DFT results

Compound; Symmetry; Case; Method; γ_surf [J/m^2]
MoOS; F-43m; (110) facet, 5.9 Å thick; SevenNet-0 (machine-learned potential); 0.19
CuS (copper(II) sulphide); P63mc; (0001) facet; r²SCAN; 0.57